First-principles data

Ga5AlP4As2 (space group Cm) was studied in TPSS (remark: doubtful), where its conduction-band effective mass equals 0.13 m0.